DFT results

Compound  Method  Remark  Cahill-Pohl minimum thermal conductivity at 300 K [W/(m K)]  Cahill-Pohl minimum thermal conductivity at high temperature [W/(m K)]  Longitudinal speed of sound [km/s]  Transverse speed of sound [km/s]
a-La–Ta–O (16.7 at.% La, 16.7 at.% Ta and 66.7 at.% O)  r²SCAN+rVV10  a learned potential made the glass  0.73  0.79  4.19  2.14
a-GaGeTe (atomic ratio Ga:Ge:Te = 5:18:77)  r²SCAN+rVV10  a learned potential made the glass; its conductivities tend to be high  0.24  0.24  2.23  1.21
a-Y–Si–Ti–Hf–O (19.8 at.% Y, 9.9 at.% Si, 4.4 at.% Ti, 2.6 at.% Hf and 63.4 at.% O)  r²SCAN+rVV10  a learned potential made the glass  1.0  1.2  5.70  3.01
a-Al–Y–Si–O (20.7 at.% Al, 9.2 at.% Y, 8.4 at.% Si and 61.7 at.% O)  r²SCAN+rVV10  a learned potential made the glass  1.2  1.4  6.56  3.58
a-BN (atomic ratio B:N = 71:29, 2.458 g/cm3)  r²SCAN+rVV10  a learned potential made the glass  1.9  3.8  12.3  7.30
a-Hf–Sc–La–O (17.9 at.% Hf, 12.8 at.% Sc, 5.8 at.% La and 63.6 at.% O)  r²SCAN+rVV10  a learned potential made the glass  0.90  1.0  4.90  2.52
amorphous Hf40Zr40Ba20 oxide  r²SCAN+rVV10  a learned potential made the glass  0.81  0.89  4.61  2.39
a-Al–Si–O–N (26.9 at.% Al, 14.5 at.% Si, 36.9 at.% O and 21.7 at.% N)  r²SCAN+rVV10  a learned potential made the glass  1.5  2.0  8.40  4.73
a-GaGeTeSe (atomic ratio Ga:Ge:Te:Se = 11:31:10:48)  r²SCAN+rVV10  a learned potential made the glass; its conductivities tend to be high  0.33  0.33  2.61  1.46
amorphous Ge16Se84  r²SCAN+rVV10  a learned potential made the glass; its conductivities tend to be high  0.23  0.23  1.99  1.06
a-Al–Hf–O–N (23.6 at.% Al, 18.5 at.% Hf, 29 at.% O and 29 at.% N)  r²SCAN+rVV10  a learned potential made the glass  1.1  1.3  5.85  3.09
a-GaAsTe (atomic ratio Ga:As:Te = 18:6:76)  r²SCAN+rVV10  a learned potential made the glass; its conductivities tend to be high  0.24  0.25  2.26  1.23
a-Si–Zr–O–N (28.4 at.% Si, 8 at.% Zr, 45.2 at.% O and 18.4 at.% N)  r²SCAN+rVV10  a learned potential made the glass  1.2  1.5  6.85  3.87
amorphous Si52Li23B16La9 oxide  r²SCAN+rVV10  a learned potential made the glass  0.97  1.1  5.08  2.78
amorphous Nb62Bi38 oxide  r²SCAN+rVV10  a learned potential made the glass  0.67  0.71  3.72  2.02
a-Sn–In–Ga–Zn–O (14.9 at.% Sn, 9.2 at.% In, 8 at.% Ga, 6.1 at.% Zn and 61.8 at.% O)  r²SCAN+rVV10  a learned potential made the glass  0.95  1.1  5.13  2.63
a-SnGeSbSe (atomic ratio Sn:Ge:Sb:Se = 13:5:6:76)  r²SCAN+rVV10  a learned potential made the glass; its conductivities tend to be high  0.26  0.27  2.24  1.20
a-Hf–La–Sr–O (21.1 at.% Hf, 12.4 at.% La, 2.9 at.% Sr and 63.6 at.% O)  r²SCAN+rVV10  a learned potential made the glass  0.78  0.84  4.44  2.26
a-Al–Ba–O (28.7 at.% Al, 14.1 at.% Ba and 57.2 at.% O)  r²SCAN+rVV10  a learned potential made the glass  0.83  0.92  4.95  2.63
amorphous Al36Si34Y30 oxynitride with 11% N  r²SCAN+rVV10  a learned potential made the glass  1.1  1.3  6.39  3.43
a-InGeAsSe (atomic ratio In:Ge:As:Se = 10:23:35:32)  r²SCAN+rVV10  a learned potential made the glass; its conductivities tend to be high  0.36  0.37  2.86  1.54
a-BN:H (40 at.% B, 29 at.% N and 31 at.% H, 2.009 g/cm3)  r²SCAN+rVV10  a learned potential made the glass  1.9  3.1  9.74  5.50
amorphous C54H26Si20 at 1.998 g/cm³  r²SCAN+rVV10  a learned potential made the glass  1.5  2.1  8.24  4.83
a-Al–Si–O (23.9 at.% Al, 13.4 at.% Si and 62.7 at.% O)  r²SCAN+rVV10  a learned potential made the glass  1.3  1.6  6.85  4.01
a-Si–Mg–O–N (24.8 at.% Si, 19.5 at.% Mg, 29 at.% O and 26.7 at.% N)  r²SCAN+rVV10  a learned potential made the glass  1.4  1.9  8.13  4.55
a-GeTeS (atomic ratio Ge:Te:S = 13:37:50)  r²SCAN+rVV10  a learned potential made the glass; its conductivities tend to be high  0.27  0.27  2.28  1.25
a-In–Si–Al–Zn–O (21.2 at.% In, 9.7 at.% Si, 5 at.% Al, 2.7 at.% Zn and 61.4 at.% O)  r²SCAN+rVV10  a learned potential made the glass  0.95  1.1  5.23  2.67